First-principles data

[r²SCAN+rVV10] Ba3Pd2Sb3 [Cmcm]: number of electrons in occupied 5p states per Ba atom = 6.0, mean energy of the filled barium 5p states measured from the Fermi level = -13.48 eV, number of electrons in occupied 4d states per Pd atom = 9.5, mean energy of the filled palladium 4d states measured from the Fermi level = -2.52 eV, number of electrons in occupied 5s states per Sb atom = 1.7, mean energy of the filled antimony 5s states measured from the Fermi level = -8.94 eV
[r²SCAN] La3Pt2Al4 [C2/m]: number of electrons in occupied 3p states per Al atom = 2.1, mean energy of the filled aluminum 3p states measured from the Fermi level = -2.38 eV
[r²SCAN+rVV10] C6H11NO2 [P21/c]: number of electrons in occupied 2p states per N atom = 3.8, VBM-referenced center of mass of the occupied N 2p partial DOS = -5.06 eV
[r²SCAN+rVV10] TaP4S6Cl5 [P-1]: number of electrons in occupied 5d states per Ta atom = 3.3, number of electrons in occupied 3p states per P atom = 3.0, number of electrons in occupied 3p states per S atom = 4.3, VBM-referenced center of mass of the occupied S 3p partial DOS = -2.68 eV, number of electrons in occupied 3p states per Cl atom = 5.3, VBM-referenced center of mass of the occupied Cl 3p partial DOS = -2.58 eV
[r²SCAN] NaAc(CO3)2 [Pmc21]: number of electrons in occupied 2p states per O atom = 4.7, VBM-referenced center of mass of the occupied O 2p partial DOS = -3.01 eV
[r²SCAN] Sc3CoRu2Sn3 [P-62m]: number of electrons in occupied 3d states per Sc atom = 1.8, mean energy of the filled scandium 3d states measured from the Fermi level = -1.94 eV, number of electrons in occupied 3d states per Co atom = 8.0, mean energy of the filled cobalt 3d states measured from the Fermi level = -1.77 eV, number of electrons in occupied 4d states per Ru atom = 7.6, mean energy of the filled ruthenium 4d states measured from the Fermi level = -1.82 eV
[r²SCAN] CsBaInF6 [Imma]: number of electrons in occupied 5p states per In atom = 0.5, VBM-referenced center of mass of the occupied In 5p partial DOS = -2.99 eV, number of electrons in occupied 2p states per F atom = 5.7, VBM-referenced center of mass of the occupied F 2p partial DOS = -1.55 eV
[r²SCAN] TlCmW2O8 [C2/c]: number of electrons in occupied 6s states per Tl atom = 1.9, VBM-referenced center of mass of the occupied Tl 6s partial DOS = -2.41 eV, number of electrons in occupied 6p states per Tl atom = 0.4, VBM-referenced center of mass of the occupied Tl 6p partial DOS = -3.24 eV, Cm 6d electron count per atom (filled states) = 1.1, centroid of the occupied Cm 6d PDOS (VBM set to zero) = -3.36 eV
[r²SCAN] CaLa2GaO [P4/mmm]: number of electrons in occupied 5d states per La atom = 2.1, mean energy of the filled lanthanum 5d states measured from the Fermi level = -2.01 eV, number of electrons in occupied 4f states per La atom = 0.1, mean energy of the filled lanthanum 4f states measured from the Fermi level = -2.61 eV, number of electrons in occupied 4s states per Ga atom = 1.3, mean energy of the filled gallium 4s states measured from the Fermi level = -5.82 eV
[r²SCAN] SrCaLa2In4 [R-3m]: number of electrons in occupied 5p states per In atom = 2.3, mean energy of the filled indium 5p states measured from the Fermi level = -1.48 eV
[r²SCAN+rVV10] NaInGeTe4 [I-4]: number of electrons in occupied 5s states per Te atom = 1.8, VBM-referenced center of mass of the occupied Te 5s partial DOS = -10.26 eV, number of electrons in occupied 5p states per Te atom = 4.4, VBM-referenced center of mass of the occupied Te 5p partial DOS = -1.63 eV
[r²SCAN] Y12Ru3In2 [I4/mmm]: number of electrons in occupied 4d states per Y atom = 2.0, mean energy of the filled yttrium 4d states measured from the Fermi level = -1.49 eV, number of electrons in occupied 4d states per Ru atom = 7.5, mean energy of the filled ruthenium 4d states measured from the Fermi level = -2.08 eV, number of electrons in occupied 5s states per In atom = 1.2, mean energy of the filled indium 5s states measured from the Fermi level = -5.62 eV
[r²SCAN+rVV10] C28H46Mn [P-1]: number of electrons in occupied 3d states per Mn atom = 5.7, VBM-referenced center of mass of the occupied Mn 3d partial DOS = -1.20 eV, number of electrons in occupied 2p states per C atom = 3.2, VBM-referenced center of mass of the occupied C 2p partial DOS = -6.59 eV, number of electrons in occupied 1s states per H atom = 0.6, VBM-referenced center of mass of the occupied H 1s partial DOS = -6.36 eV
[r²SCAN] Ca6In3Al [P21/m]: number of electrons in occupied 5s states per In atom = 1.6, mean energy of the filled indium 5s states measured from the Fermi level = -5.26 eV, number of electrons in occupied 5p states per In atom = 3.1, mean energy of the filled indium 5p states measured from the Fermi level = -1.42 eV, number of electrons in occupied 3p states per Al atom = 3.2, mean energy of the filled aluminum 3p states measured from the Fermi level = -1.19 eV
[r²SCAN+rVV10] Y6Sb2AsTe3 [C2/m]: number of electrons in occupied 4d states per Y atom = 2.1, number of electrons in occupied 5s states per Sb atom = 1.5, mean energy of the filled antimony 5s states measured from the Fermi level = -9.97 eV, number of electrons in occupied 5p states per Sb atom = 3.9, mean energy of the filled antimony 5p states measured from the Fermi level = -3.03 eV, number of electrons in occupied 4s states per As atom = 1.5
[r²SCAN] Y2ScRhGa3Si2 [Amm2]: number of electrons in occupied 4d states per Y atom = 2.2, mean energy of the filled yttrium 4d states measured from the Fermi level = -2.92 eV, number of electrons in occupied 3d states per Sc atom = 1.8, mean energy of the filled scandium 3d states measured from the Fermi level = -2.27 eV, number of electrons in occupied 4d states per Rh atom = 8.3, mean energy of the filled rhodium 4d states measured from the Fermi level = -2.96 eV
[r²SCAN] ScCoIn [Cmcm]: number of electrons in occupied 5p states per In atom = 2.6, mean energy of the filled indium 5p states measured from the Fermi level = -2.70 eV
[r²SCAN] Sr2InGeS5 [Cmc21]: number of electrons in occupied 5s states per In atom = 1.0, mean energy of the filled indium 5s states measured from the Fermi level = -7.34 eV, number of electrons in occupied 5p states per In atom = 1.5, number of electrons in occupied 4s states per Ge atom = 1.4, mean energy of the filled germanium 4s states measured from the Fermi level = -9.61 eV, number of electrons in occupied 4p states per Ge atom = 2.2
[r²SCAN] Sn2OClF [Cmme]: number of electrons in occupied 3p states per Cl atom = 5.5, VBM-referenced center of mass of the occupied Cl 3p partial DOS = -2.46 eV, number of electrons in occupied 2p states per F atom = 5.6, VBM-referenced center of mass of the occupied F 2p partial DOS = -4.96 eV
[r²SCAN+rVV10] La[B(OH)4](SO4)·H2O [P-1]: number of electrons in occupied 2p states per B atom = 1.1, VBM-referenced center of mass of the occupied B 2p partial DOS = -4.94 eV, number of electrons in occupied 3p states per S atom = 1.2, VBM-referenced center of mass of the occupied S 3p partial DOS = -5.94 eV, number of electrons in occupied 2p states per O atom = 4.9, VBM-referenced center of mass of the occupied O 2p partial DOS = -2.80 eV
[r²SCAN+rVV10] Ba6N3H2Cl [P-3m1]: number of electrons in occupied 5p states per Ba atom = 6.0, VBM-referenced center of mass of the occupied Ba 5p partial DOS = -12.52 eV, number of electrons in occupied 2p states per N atom = 4.7, VBM-referenced center of mass of the occupied N 2p partial DOS = -0.49 eV, number of electrons in occupied 1s states per H atom = 1.6, VBM-referenced center of mass of the occupied H 1s partial DOS = -2.80 eV
[r²SCAN] NpPtGa5 [P4/mmm]: number of electrons in occupied 6d states per Np atom = 3.0, mean energy of the filled neptunium 6d states measured from the Fermi level = -3.53 eV, number of electrons in occupied 5f states per Np atom = 4.1, mean energy of the filled neptunium 5f states measured from the Fermi level = -1.10 eV, number of electrons in occupied 5d states per Pt atom = 8.8, mean energy of the filled platinum 5d states measured from the Fermi level = -4.56 eV
[r²SCAN] Y3Pt8Au [R3m]: number of electrons in occupied 4d states per Y atom = 2.0, mean energy of the filled yttrium 4d states measured from the Fermi level = -3.26 eV, number of electrons in occupied 5d states per Pt atom = 9.0, mean energy of the filled platinum 5d states measured from the Fermi level = -3.49 eV, number of electrons in occupied 5d states per Au atom = 9.7, mean energy of the filled gold 5d states measured from the Fermi level = -4.07 eV
[r²SCAN+rVV10] NiSiSe3 [C2/m]: number of electrons in occupied 3d states per Ni atom = 8.8, VBM-referenced center of mass of the occupied Ni 3d partial DOS = -1.20 eV, number of electrons in occupied 3p states per Si atom = 2.3, number of electrons in occupied 4p states per Se atom = 4.4, VBM-referenced center of mass of the occupied Se 4p partial DOS = -3.36 eV